Computed values

r2SCAN+DMFT at 600 K with no U on the anions, paramagnetic, from the conductivity under 0.5 eV run on Ir2KO6 in No. 162 finished: DMFT plasma frequency from the optical conductivity below 0.5 eV = 2.07 eV
r2SCAN+rVV10 run on C15H13BrCl2N2O3 in No. 2 finished: N 2p orbital occupancy per atom = 3.7, band center ε_2p − E_VBM of occupied N states = -5.12 eV, Br 4p orbital occupancy per atom = 5.0, band center ε_4p − E_VBM of occupied Br states = -2.28 eV, Cl 3p orbital occupancy per atom = 5.0, band center ε_3p − E_VBM of occupied Cl states = -3.46 eV